First-principles data

Compound & Space group & System & Method & Remark & Result \\
\hline
ZnV2O2F8 & P-1 & - & r²SCAN+rVV10 and r²SCAN & - & electron Fröhlich coupling constant 14.4; mean LO phonon frequency ωLO 52 meV \\
C6H10Cl4N4Pt & P-1 & 1.5 GPa & HSE06+D3 & - & computed energy band gap 3.87 eV \\
L-antimony(III) oxide fluoride & - & - & r²SCAN+rVV10 & - & energy above the ground-state hull 0.0 meV atom⁻¹; cohesive energy 4.12 eV per atom; density 5.38 g/cm³; formation energy per atom including spin-orbit coupling -1.931 eV per atom \\
LaRhIrGe2 & I-4m2 & - & DFT-r2SCAN & - & wavelength of the dip in reflectivity 520 nm; minimum reflectance of the dip 42 % \\
Mn3Co2PtNi2 & Fmm2 & ε_biax = +2.4% in the (001) plane & HSEsol & doubtful: the run may have ended in a false, metastable or unconverged electronic or spin state & net magnetization 0.00 Bohr magnetons per atom \\
ZnP3O9 & Cc & - & DFT-r2SCAN & without LO-TO splitting & highest optical phonon frequency at Γ 1178 cm-1 \\
Sr4InGe3 & Pmm2 & - & DFT-r2SCAN & - & shortest Ge–Ge distance 2.68 Å; nearest-neighbour bond length d(In–Ge) 2.77 Å; nearest-neighbour bond length d(Sr–Ge) 3.32 Å; nearest-neighbour bond length d(Sr–In) 3.36 Å \\
Mg4Sc2N & I4/mmm & - & DFT-PBEsol & - & min. optical phonon freq. at Γ (imag. as negative) 104.8 cm-1 \\
ZrNbMn2 & P4/mmm & - & DFT-r2SCAN & - & volume 17.4 Å3/atom \\
Sr2Pd & I4/mmm & - & SevenNet-l3i5 (machine-learned potential) & - & min. optical phonon freq. at Γ (imag. as negative) 46.28 cm-1 \\
C12H8Cl2N4Pd & P21/c & - & r²SCAN+rVV10 & - & energy above the ground-state hull 314 meV atom⁻¹; cohesive energy 5.09 eV per atom; density 1.88 g/cm³ \\
SrCeI4 & C2/c & - & DFT-r2SCAN & - & formation energy from the elements -1.77 eV per atom \\
tetragonal tin(II) fluoride & - & - & DFT-r2SCAN & signs depend on the cell's orientation & electro-optic tensor element r41 0.82 pm/V \\
La2Cu3Ga4Al & P-4m2 & - & DFT-r2SCAN & - & bulk resistivity times mean free path along the axis where the product is largest 25.2 ×10⁻¹⁶ Ω m² \\
ZnIn2Te4 (001) (I-4) on ZnGa2O4 (100) (Fd-3m), lattice match 2 & - & - & r²SCAN+rVV10 & - & closest atomic contact across the interface 2.14 Å; potential step due to the interface dipole -1.27 eV \\
ordered Sr0.5Ca0.5TiGeO5 & P21 & - & DFT-r2SCAN & - & Ti 3d orbital occupancy per atom 1.9; centroid of the occupied Ti 3d PDOS (E_VBM = 0) -2.92 eV; Ge 4s orbital occupancy per atom 0.5; centroid of the occupied Ge 4s PDOS (E_VBM = 0) -6.85 eV; Ge 4p orbital occupancy per atom 1.0; centroid of the occupied Ge 4p PDOS (E_VBM = 0) -3.99 eV \\
ScAs3O9 & Cc & at 600 K & DFT-r2SCAN & - & 50% thermal conductivity accumulation frequency 39 cm-1; 90% thermal conductivity accumulation frequency 214 cm-1 \\
Ni3AgN & Pm-3m & ε_biax = +1.5% in the (001) plane & TM & - & net magnetization 0.17 Bohr magnetons per atom \\
non-crystalline Se0.48As0.35In0.17 & - & - & r²SCAN+rVV10 & a learned potential made the glass & density 5.002 g/cm³; elastic modulus 25.415 GPa; mean coordination number 3.073; avg. bond length 2.579 Å; formation energy -0.224 eV per atom \\
Sr2PtO4 & Cmmm & - & DFT-PBEsol & - & min. optical phonon freq. at Γ (imag. as negative) 85.22 cm-1 \\
PdTl2F6 & Fm-3m & -1.5% uniaxial strain along [110] & PET-MAD-S 1.6 (machine-learned potential) & - & elastic strain energy 0.337 meV atom⁻¹; axial stress under uniaxial loading (tensile positive) -0.402 GPa \\
Ca2Cu3O5 & Cmmm & calculated at 300 K & DFT-r2SCAN & - & intragranular κ_lat along the a axis (grain size 100 nm) 7.1 W/m-K; lattice contribution to the thermal conductivity along b within one grain of size 100 nm 4.5 W/m-K; grain-interior phonon thermal conductivity parallel to c at 100 nm grain size 4.6 W/m-K \\
Mg2P2Se6 & R-3 & substitutional fluorine impurity at the selenium site & r²SCAN+rVV10 with HSE06 band edges & - & zero-phonon line for electron capture in charge state 0 2.11 eV; Franck–Condon relaxation energy on electron trapping by the 0 charge state 0.60 eV; mean energy of the phonons coupled to electron capture by a center of charge 0 35 meV; HR factor S, lower limit (e⁻ capture, charge state 0) 17.1; classical barrier height Eb for radiationless electron capture at defect charge 0 0.94 eV; photoluminescence peak energy for radiative recombination of a conduction-band electron with the defect in charge state 0 1.51 eV \\
non-crystalline Al0.53Y0.24Hf0.23O1.61 & - & - & r²SCAN+rVV10 & a learned potential made the glass & density 5.392 g/cm³; elastic modulus 131.570 GPa; mean cationic coordination number ⟨CN⟩ 5.385; avg. bond length 2.026 Å; formation energy -3.507 eV per atom \\